Simulation summary

formula; space group; theory; remark; result
Ba6Sr5Ca; Immm; r2SCAN; -; "energy above hull (E_hull) 2 meV atom⁻¹; atomisation energy per atom 1.96 eV/atom; total density of states (TDOS) at EF 0.56 per eV per atom; unenhanced Sommerfeld coefficient γ 15.8 mJ/(mol K²); theoretical density 2.97 g/cc"
Mg2Ni3Si; P63/mmc; r2SCAN; -; "energy above hull (E_hull) 11 meV atom⁻¹; atomisation energy per atom 4.11 eV/atom; total density of states (TDOS) at EF 0.42 per eV per atom; unenhanced Sommerfeld coefficient γ 5.94 mJ/(mol K²); theoretical density 5.43 g/cc"
glassy cobalt-nickel-boron (63 at.% Co, 21 at.% Ni and 16 at.% B); -; r2SCAN; a learned potential made the glass; "S_vib(300 K) 3.16 k_B per atom; zero-point energy per atom 45.7 meV atom⁻¹"
InAlO3; P63/mmc; PET-OMAD-S (machine-learned potential); -; "lowest zone-centre optic mode frequency (negative when imaginary) 91.80 cm⁻¹; mean linear thermal expansivity at 300 K 5.484 ppm/K; linear thermal expansivity normal to the c-axis at 300 K 6.407 ppm/K; linear thermal expansion coefficient parallel to the c axis at 300 K 3.638 ppm/K; Grüneisen parameter at 300 K 1.136; Cp(300 K) 92.05 J/(mol K)"